Crystal & Symmetry & Case & Theory & Mean distance from the doped site to its 6 nearest neighbours [Å] \\
\hline
P$_3$SZr$_4$ & R-3m, No. 166 & Zr-site Ta (next to 6 P), site fraction 1/16 & DFT (r2SCAN) & 2.588 \\